Computed values

In2GaP3 in Cmc21, #36 / PBEsol / lowest q = 0 optical phonon frequency ν_opt (minus sign if imaginary) 48.65 cm-1
Ca6As2PS in P21/c, #14 / r²SCAN+rVV10 / Ca 3d partial density of states at the Fermi level per eV per Ca atom 0.18 / As 4s partial density of states at the Fermi level per eV per As atom 0.006 / As 4p partial density of states at the Fermi level per eV per As atom 0.049 / P 3p partial density of states at the Fermi level per eV per P atom 0.025 / S 3p partial density of states at the Fermi level per eV per S atom 0.012